At the DFT (r2SCAN) level, the Nb3Pt/InP(001) metal-semiconductor junction shows an interface energy of 0.14 J/m².
According to mTASK, Bi3O4Br in P4/mmm has a mean electron effective mass of 0.32 electron masses.